## Ca2Rh (I4/mmm)
r2SCAN results
basal-plane ρλ: 15.17 10⁻¹⁶ Ω m²
bulk resistivity × MFP, c direction: 15.21 10⁻¹⁶ Ω m²

## cubic ReO3, +1.5% [111] uniaxial strain, lateral dimensions fixed
PBEsol results
basal-plane ρλ: 13.26 10⁻¹⁶ Ω m²
bulk resistivity × MFP, c direction: 12.90 10⁻¹⁶ Ω m²
E(ε) − E(0): 3.248 meV/atom
uniaxial stress σ (positive in tension): 5.183 GPa

## rhombohedral Ba2NiCu intermetallic (R3m), lattice parameters set to Ba2PtCu values
PBEsol results
basal-plane ρλ: 17.28 10⁻¹⁶ Ω m²
bulk resistivity × MFP, c direction: 20.88 10⁻¹⁶ Ω m²

## Ti3Sn (P4/mmm)
PBEsol results
basal-plane ρλ: 11.65 10⁻¹⁶ Ω m²
bulk resistivity × MFP, c direction: 11.93 10⁻¹⁶ Ω m²

## rocksalt HfN, uniaxial [111] strain of +0.8%
r2SCAN results
basal-plane ρλ: 6.734 10⁻¹⁶ Ω m²
bulk resistivity × MFP, c direction: 6.516 10⁻¹⁶ Ω m²
E(ε) − E(0): 0.730 meV/atom
uniaxial stress σ (positive in tension): 2.523 GPa

## Ba-I, (001) plane strained biaxially by +3%, remaining dimensions unchanged
r2SCAN results
basal-plane ρλ: 28.08 10⁻¹⁶ Ω m²
bulk resistivity × MFP, c direction: 29.75 10⁻¹⁶ Ω m²
E(ε) − E(0): 6.289 meV/atom
mean in-plane normal stress in the tension-positive convention: 0.501 GPa

## tetragonal ordered Hf0.5Zr0.5N (P4/mmm)
r2SCAN results
basal-plane ρλ: 6.587 10⁻¹⁶ Ω m²
bulk resistivity × MFP, c direction: 6.587 10⁻¹⁶ Ω m²
relative energy E_rel (reference: P63/mmc structure): 64.57 meV/atom